Simulation summary

Q: What does r²SCAN+rVV10 give for NaPuSeTe (R3m, No. 160)?
A: The energy separation between the spin-up and spin-down valence band maxima is 0.89 eV and the CBM offset between the two spin channels is 1.21 eV.

Task: estimate the r²SCAN+U result for CoN4Na2O12 (P2_1/c, No. 14).
Answer: energy separation between the spin-up and spin-down valence band maxima 0.17 eV and CBM offset between the two spin channels 0.00 eV

Q: What does r²SCAN+U give for MoP2O7 (P21/c)?
A: The energy separation between the spin-up and spin-down valence band maxima is 1.46 eV and the CBM offset between the two spin channels is 1.16 eV.

Task: estimate the r²SCAN+U result for NiO11P4 (P2_1/c, No. 14).
Answer: energy separation between the spin-up and spin-down valence band maxima 0.27 eV and CBM offset between the two spin channels 0.54 eV

Task: estimate the r²SCAN+rVV10 result for LiCrP2Se6 (C2).
Answer: energy separation between the spin-up and spin-down valence band maxima 0.34 eV and CBM offset between the two spin channels 0.27 eV

Q: What does r²SCAN+rVV10 give for C9H12CuN4O6 (P-1, No. 2)?
A: The energy separation between the spin-up and spin-down valence band maxima is 0.11 eV and the CBM offset between the two spin channels is 1.38 eV.

Q: What does DFT (r2SCAN) give for K5CmMo4O16 (P2/m, No. 10)?
A: The energy separation between the spin-up and spin-down valence band maxima is 0.60 eV and the CBM offset between the two spin channels is 0.08 eV.

Q: What does DFT (r2SCAN) give for AmSb3O9 (Cmcm)?
A: The energy separation between the spin-up and spin-down valence band maxima is 0.97 eV and the CBM offset between the two spin channels is 0.80 eV.

Q: What does r²SCAN+U give for CaO12P3TiV (Cc, No. 9)?
A: The energy separation between the spin-up and spin-down valence band maxima is 1.69 eV and the CBM offset between the two spin channels is 0.04 eV.

Q: What does DFT (r2SCAN) give for CuF6TcTl (P312, No. 149)?
A: The energy separation between the spin-up and spin-down valence band maxima is 0.22 eV and the CBM offset between the two spin channels is 0.97 eV.

Task: estimate the r²SCAN+U result for YTi(PO4)2 (C2).
Answer: energy separation between the spin-up and spin-down valence band maxima 2.23 eV and CBM offset between the two spin channels 0.62 eV

Q: What does r²SCAN+rVV10 give for NaNpPo2 (R-3m, No. 166)?
A: The energy separation between the spin-up and spin-down valence band maxima is 1.15 eV and the CBM offset between the two spin channels is 0.58 eV.

Q: What does r²SCAN+U give for CrF6LiMn (P-31c, No. 163)?
A: The energy separation between the spin-up and spin-down valence band maxima is 2.65 eV and the CBM offset between the two spin channels is 0.74 eV.

Q: What does r²SCAN+U give for NiTi2O2(PO4)2 (P21/c)?
A: The energy separation between the spin-up and spin-down valence band maxima is 0.16 eV and the CBM offset between the two spin channels is 0.01 eV.

Task: estimate the r²SCAN+rVV10 result for TlEuBr3 (Cmcm).
Answer: energy separation between the spin-up and spin-down valence band maxima 3.15 eV and CBM offset between the two spin channels 0.20 eV

Q: What does r²SCAN+U give for CMnNa2O7P (P2_1/m, No. 11)?
A: The energy separation between the spin-up and spin-down valence band maxima is 0.98 eV and the CBM offset between the two spin channels is 2.49 eV.

Q: What does r²SCAN+rVV10 give for Np3PuRb4S8 (R-3m, No. 166)?
A: The energy separation between the spin-up and spin-down valence band maxima is 0.19 eV and the CBM offset between the two spin channels is 0.45 eV.

Q: What does r²SCAN+rVV10 give for Cl8In2SnU (P-1, No. 2)?
A: The energy separation between the spin-up and spin-down valence band maxima is 0.29 eV and the CBM offset between the two spin channels is 0.74 eV.

Q: What does r²SCAN+U give for Ca2HfVO6 (P21/c)?
A: The energy separation between the spin-up and spin-down valence band maxima is 1.59 eV and the CBM offset between the two spin channels is 0.70 eV.

Q: What does r²SCAN+U give for Na4Ce2Cl9 (P-3c1)?
A: The energy separation between the spin-up and spin-down valence band maxima is 4.58 eV and the CBM offset between the two spin channels is 0.74 eV.

Q: What does DFT (r2SCAN) give for VAsO4 (P21/c)?
A: The energy separation between the spin-up and spin-down valence band maxima is 2.30 eV and the CBM offset between the two spin channels is 1.05 eV.